{"compound": "HgCdCl2", "space_group": "R-3m, No. 166", "method": "r2SCAN+rVV10", "nearest neighbours (Cd–Cl) [Å]": 2.63, "nearest neighbours (Hg–Cl) [Å]": 3.73}
{"compound": "LiRuF5", "space_group": "C2/c", "method": "r²SCAN", "mean Bader charge (Li) [e]": 0.93, "mean Bader charge (Ru) [e]": 2.24, "mean Bader charge (F) [e]": -0.63}
{"compound": "cubic antiperovskite Ca3PN", "system": "(110) facet", "method": "r2SCAN+rVV10", "surface energy [J/m²]": 0.96}
{"compound": "Rb2LiCrCl6", "space_group": "P-3m1, No. 164", "method": "r2SCAN+SOC", "magnetic anisotropy constant [MJ/m³]": 0.0030, "magnetic anisotropy energy [meV per magnetic atom]": 0.0045}
{"compound": "Na2CrMoO4", "space_group": "P2/m, No. 10", "method": "r2SCAN+U", "energy above hull [meV/atom]": 13, "density [g/cm³]": 4.89}
{"compound": "In4BSb5", "space_group": "Imm2", "system": "+0.5% biaxial strain in the (001) plane", "method": "HSE03", "calculated band gap [eV]": 0.00}
{"compound": "CaY15O24", "space_group": "C2, No. 5", "method": "r²SCAN", "remark": "metallic, and in good metals electrons carry most of the heat", "bulk over shear modulus": 2.48, "longitudinal sound speed [km/s]": 6.72, "transverse sound speed [km/s]": 3.44, "mean sound speed [km/s]": 3.85, "Debye temperature [K]": 465, "minimum lattice thermal conductivity [W/(m K)]": 1.2}
{"compound": "Ca5Pd2Bi", "space_group": "I4/mcm", "method": "r²SCAN", "resistivity times mean free path along worst axis [×10⁻¹⁶ Ω m²]": 49.8}
{"compound": "MnCoF6", "space_group": "R-3, No. 148", "method": "PET-OMat-S (machine-learned potential)", "remark": "not the ground state", "elastic constant C44 [GPa]": 50.33, "Poisson's ratio (Hill average)": 0.109, "longitudinal speed of sound in a polycrystal [km/s]": 4.378, "transverse speed of sound in a polycrystal [km/s]": 2.900, "elastic Debye temperature [K]": 404.7}
{"compound": "SrCo(CO3)2", "space_group": "P-1, No. 2", "system": "(011) facet, terminated by O over O and C", "method": "r2SCAN+U", "empty surface states below conduction bottom [eV]": 0.14, "tensile surface stress averaged over directions [N/m]": 1.3}
{"compound": "Y6MnSn2S14", "space_group": "P3, No. 143", "method": "HSE06", "calculated least direct gap [eV]": 2.51, "calculated band gap with spin-orbit coupling [eV]": 2.50}
{"compound": "CuCoSnS4", "space_group": "Imma, No. 74", "method": "r2SCAN+SOC", "remark": "The undoped crystal's own electrons and holes change the coefficient by 10 μV/K or more up to 10¹⁹ per cm³ at 600 K and up to 10²⁰ at 900 K, and the second set's often at heavier doping and lower temperature too. Those values, of which some even have their sign reversed, hang on the gap, and on giving electrons and holes the same relaxation time. r2SCAN usually makes a gap too narrow", "undoped Seebeck coefficient (300 K) [μV/K]": -389, "undoped Seebeck coefficient (600 K) [μV/K]": -230, "undoped Seebeck coefficient (900 K) [μV/K]": -179}
{"compound": "Sr2CrOsO6", "space_group": "R-3, No. 148", "method": "r2SCAN+U", "density [g/cm³]": 7.16}
{"compound": "CaLu2SnO6", "space_group": "R3, No. 146", "method": "PBEsol", "bulk modulus [GPa]": 145}
{"compound": "SrHOF", "space_group": "P6_3mc, No. 186", "system": "+1.5% shear, axes [1-100] and [11-20]", "method": "PBEsol", "remark": "doubtful", "hole mass (harmonic mean over directions) [m_e]": 6.224}
{"compound": "HfSSe", "space_group": "C2/m, No. 12", "system": "sheet, 3-layer", "method": "PET-MAD-S 1.6+D3(BJ) (machine-learned potential)", "cleavage energy [J/m²]": 0.36}
{"compound": "H2AlBr5", "space_group": "P1, No. 1", "method": "SG4", "calculated smallest direct gap [eV]": 4.393}
{"compound": "Ta3N5 (001) with a Bi2In4S9 (101) overlayer", "method": "r2SCAN+rVV10 with HSE06 band edges", "valence offset (film less substrate) [eV]": -0.507}
{"compound": "P4/mmm TiAl(110) on P21/c SrNb2O6(011)", "method": "r2SCAN+rVV10 with HSE06 band edges", "remark": "this method failed a lab check: a barrier's change between two metals on one substrate", "electron barrier [eV]": 0.541, "hole barrier [eV]": 3.97}
{"compound": "CmS2Br2", "space_group": "C2/m, No. 12", "method": "r2SCAN+rVV10", "nearest neighbours (S–S) [Å]": 1.99, "nearest neighbours (Cm–Br) [Å]": 2.83}
{"compound": "TlAgUS3", "space_group": "Cmcm, No. 63", "method": "r2SCAN+rVV10", "effective density of valence states at 300 K [per cm³]": 7.2e+19, "distance to the next valence band of its spin [eV]": 0.00, "distance to the valence top of the other spin [eV]": 0.88}
{"compound": "Y2Th", "space_group": "R-3m, No. 166", "method": "r²SCAN", "resistivity times mean free path along worst axis [×10⁻¹⁶ Ω m²]": 17.8}
{"compound": "CsLi2PuBr6", "space_group": "R3, No. 146", "method": "r2SCAN+rVV10", "electron mass (along c) [m_e]": 38}
{"compound": "Ca3NiSi3", "space_group": "C2/m", "method": "r²SCAN", "states at the Fermi level [per eV per atom]": 0.40}
{"compound": "PS2", "space_group": "P21", "method": "r2SCAN+rVV10", "hole mass (along b) [m_e]": 0.93, "hole mass (at 2° from [101]) [m_e]": 1.1, "hole mass (at 5° from [10−1]) [m_e]": 5.4}
{"compound": "HgSe", "space_group": "P6_3/mmc, No. 194", "method": "LDA", "mean Fermi velocity [10⁵ m/s]": 3.112}
{"compound": "Ag5NpS5", "space_group": "C2/m", "method": "HSE06", "calculated band gap [eV]": 0.00}
{"compound": "BaMgF4", "space_group": "Cmcm, No. 63", "method": "r²SCAN", "energy above hull [meV/atom]": 12, "cohesive energy [eV/atom]": 5.22, "density [g/cm³]": 4.63, "experiment": "BaMgF4 (orthorhombic, Cmc21): density 4.539 g/cm³ (293 K, X-ray density)"}
{"compound": "Tl2CdSiS4", "space_group": "I-42m, No. 121", "method": "PBEsol", "remark": "without LO-TO splitting", "highest zone-center phonon [cm⁻¹]": 485}
{"compound": "TlMnIn4S8", "space_group": "R3m, No. 160", "method": "HSE06", "calculated band gap [eV]": 0.00}
{"compound": "Ba2VN3", "space_group": "Cmce, No. 64", "method": "r2SCAN+SOC", "undoped Seebeck coefficient with scattering by density of states (900 K) [μV/K]": -823}
{"compound": "Ba3Ag3In", "space_group": "Cmcm, No. 63", "method": "r²SCAN", "resistivity times mean free path along worst axis [×10⁻¹⁶ Ω m²]": 53.1}